| Compound | Symmetry | Case | Theory | Density of states within about 0.4 eV of the Fermi energy [states/eV per atom] |
|---|---|---|---|---|
| trigonal barium platinum bismuth oxide BaPtBiO6 | P312 | neutral O-site vacancy (V_O), supercell size: 27 atoms | HSE03+SOC | 0.272 |